DFT results

WC+SOC predicts that manganese(II) telluride in P6_3/mmc, no. 194 has a total magnetic moment of 0.00 μB/formula unit. r²SCAN+rVV10 predicts that Er2SiBr2 in P-3m1 (remark: 4f moments left out) has a total magnetic moment of 0.00 μB/formula unit. r2SCAN gives potassium trifluorostannate(II) in Pnma, no. 62 a total magnetic moment of 0.00 μB/formula unit. HSE06 predicts that lanarkite-type lead oxymolybdate has a total magnetic moment of 0.00 μB/formula unit. PBEsol gives Ta6Cr2FeCo3 in Immm (remark: another spin order may be lower) a total magnetic moment of 4.39 μB/formula unit. r2SCAN gives LuOsB2 in Pnma, no. 62 a total magnetic moment of 0.00 μB/formula unit. LDA predicts that CoO in R-3m has a total magnetic moment of 0.00 μB/formula unit. PBE predicts that Cs2Ni3Se4 in Fmmm, no. 69 has a total magnetic moment of 0.00 μB/formula unit. r2SCAN gives TaRu5Si4 in R-3m a total magnetic moment of 0.00 μB/formula unit. r2SCAN gives Fe2Co2Al7 in C2/m, no. 12 a total magnetic moment of 5.05 μB/formula unit. r2SCAN gives LuAc2Mg in Fm-3m, no. 225 a total magnetic moment of 0.00 μB/formula unit. r²SCAN+U predicts that GaVMoO6 in P42nm has a total magnetic moment of 0.00 μB/formula unit. r²SCAN-L predicts that Pt4Ni4Ga in I4/mmm has a total magnetic moment of 2.74 μB/formula unit. r²SCAN+rVV10 gives PbSO3 in R3m a total magnetic moment of 0.00 μB/formula unit. r2SCAN predicts that TiFeCoSn in R-3m, no. 166 has a total magnetic moment of 0.00 μB/formula unit. r2SCAN predicts that LiYbAs in Pnma has a total magnetic moment of 0.00 μB/formula unit. r2SCAN predicts that Ba3Al2N4 in Pnma has a total magnetic moment of 0.00 μB/formula unit. r2SCAN predicts that Ni8AgAu in P2/m (remark: another spin order may be lower) has a total magnetic moment of 5.82 μB/formula unit. r²SCAN+rVV10 gives AgPb27Ti2O33 in P1 (remark: the magnetic order is undecided) a total magnetic moment of 1.00 μB/formula unit. r2SCAN gives Ni3H in P6_322, no. 182 a total magnetic moment of 1.66 μB/formula unit. r2SCAN gives Pb3ZnSi5O14 in P321, no. 150 a total magnetic moment of 0.00 μB/formula unit. r2SCAN predicts that Co2Ni4B in P2_1/c, no. 14 (remark: the magnetic order is undecided) has a total magnetic moment of 4.7 μB/formula unit. PBE predicts that Mg2VNi3Sb3 in P3m1, no. 156 has a total magnetic moment of 0.00 μB/formula unit. r²SCAN+rVV10 predicts that SrBi2O4 in R-3m, no. 166 has a total magnetic moment of 0.00 μB/formula unit. r²SCAN+U+rVV10 predicts that K4W3Mo3O20 in P21/m has a total magnetic moment of 0.00 μB/formula unit. r2SCAN gives Hf5Cd2Sn3B6 in R3m, no. 160 a total magnetic moment of 0.00 μB/formula unit. r²SCAN+rVV10 predicts that CsAuS in Pmma has a total magnetic moment of 0.00 μB/formula unit. rev-vdW-DF2 gives cubic perovskite thallium cadmium trifluoride a total magnetic moment of 0.00 μB/formula unit. r2SCAN predicts that Cu11Hg6ZnSn5BTe24 in P1, no. 1 has a total magnetic moment of 0.00 μB/formula unit. PBE+U predicts that Ba2FeO3 in C2/c has a total magnetic moment of 0.00 μB/formula unit. r²SCAN+rVV10 gives Hf3S5 in P2_1, no. 4 a total magnetic moment of 0.00 μB/formula unit. r2SCAN gives NbTc2As in Fm-3m, no. 225 a total magnetic moment of 0.00 μB/formula unit.